## ScRh2Ge (P4/mmm)
r²SCAN results
permittivity at 633 nm (ε1): 8.4
permittivity at 633 nm (ε2): 20

## Ca2Rh2Al3 (C2/m)
r²SCAN results
permittivity at 633 nm (ε1): -3.4
permittivity at 633 nm (ε2): 9.3